First-principles data

Crystal, Space group, System, Functional, Result
ordered Mg0.5Hg0.5Te, "R3m, rhombohedral", at 300 K, r2SCAN+rVV10, a-axis lattice thermal conductivity 1.8 W/(m·K); LTC along the b-axis 1.8 W/(m·K); c-axis phonon thermal conductivity k_ph 1.1 W/(m·K)
C10H6N2O4, "P-1, triclinic", "V_H, site 2i at 0.07 0.11 0.45", r2SCAN+rVV10 with HSE06 band edges, (1+/0) level relative to the valence band maximum 0.75 eV; (1+/0) level's depth below the conduction band minimum 2.09 eV; (0/1-) level relative to the valence band maximum 2.42 eV; (0/1-) level's depth below the conduction band minimum 0.42 eV
Al6TiSc5, "Immm, orthorhombic", -, r²SCAN, magnetic moment 0.0 μB per atom
Zn6ZrLa, "P-6m2, hexagonal", -, AM05, electronic density of states near the Fermi level (within about 0.2 eV) 0.512 states/eV per atom
GaN5O14, "C2, monoclinic", -, a fit to the RPA's screening (on r2SCAN's bands), range-separation parameter μ 1.40 Å⁻¹
AgY4Te2Se, "P2/m, monoclinic", -, r2SCAN+rVV10, ħω_p 2.74 eV; r.m.s. Fermi speed 3.75 ×10⁵ m/s; resistivity–mean free path product (ρλ) 26.4 ×10⁻¹⁶ Ω m²; minimum plasma frequency 2.35 eV; highest plasma frequency ω_p in any direction 3.00 eV; ρλ along the most favorable axis 22.0 ×10⁻¹⁶ Ω m²
BiZnNi, "P21/m, monoclinic", -, r²SCAN, interband imaginary permittivity ε″ at 3 eV 18; interband imaginary permittivity ε″ at 5 eV 7.7
Sn3Rh2Ti3, "P-62m, hexagonal", -, r²SCAN, bare conduction-electron plasma energy E_p 3.19 eV; ħω of the lowest plasmon 14.47 eV; total solar absorptance of an opaque surface 42 %; luminous transmittance T_lum for a 10 nm thin film 20 %; ⟨ε_2^inter⟩ (800–2500 nm) 43
Mo4SSe2Te5, Cm, -, r2SCAN+rVV10, lattice parameter a 28.24 angstrom; unit-cell edge length b 3.433 angstrom; lattice parameter c 5.941 angstrom
Ca2BaF6, "Immm, orthorhombic", on the lattice of BaPb2F6, r²SCAN, "lowest optical-branch frequency at the BZ center (negative for an imaginary mode) -35.10 cm⁻¹; average high-frequency dielectric constant 2.128; n_avg (long-wavelength limit, mean over directions) 1.459"
KClF6, "R-3, rhombohedral", (41-50) surface plane, r²SCAN, surface energy per unit area 0.1 J m-2
Nb3Al2C(110)/Au(110) stack, -, -, r2SCAN+rVV10, work of separation 3.79 J m-2; minimum interfacial distance 2.50 angstrom; contact potential difference Φ(Nb3Al2C) − Φ(Au) -1.22 eV
Sc3GeN2, P63/mmc, -, r²SCAN, "ρ_ph(300 K) along the best-conducting direction (r2SCAN) 23.23 uOhm cm; ρ_max/ρ_min over crystal directions in r2SCAN 9.51; ρ_ph(77 K) from Ziman's formula with r2SCAN 6.84 uOhm cm; r2SCAN relative temperature coefficient of the electron-phonon resistivity, d(ln ρ)/dT, at 300 K 0.356 % per K; Drude mean free time of electrons at 300 K from the r2SCAN functional 11.1 fs; r2SCAN plasma frequency 3.64 eV"
Mo3Fe3CH2, "Fd-3m, cubic", "double counting: fixed, bands: r2scan, kelvin: 600", "r2SCAN+DMFT at 600 K with a fixed double counting, paramagnetic", PM-state E_gap (DMFT) 0.0 eV; maximum single-axis long-lived local moment of the paramagnetic phase from DMFT 0.84 Bohr magnetons; maximum instantaneous local moment along a single axis (DMFT) 2.03 Bohr magnetons
AlFe2Y, "Pmma, orthorhombic", -, r²SCAN, optical absorption per unit volume of a small spherical particle in water between 400 and 700 nm 15 μm²/μm³; optical absorption per unit volume of a small spherical particle in water between 700 and 1350 nm 5.5 μm²/μm³
Li5Ge3Sb, "Amm2, orthorhombic", "wavelength: 633, thickness: 10", GGA-PBEsol, "CIELAB yellow-blue coordinate b* 1; CIE 1976 a,b chroma 2; α_sol (flat surface) 27 %; luminous transmittance in daylight (10 nm film) 43 %; width of the hyperbolic energy window 0.64 eV; ΔR between polarizations at 633 nm 57 points"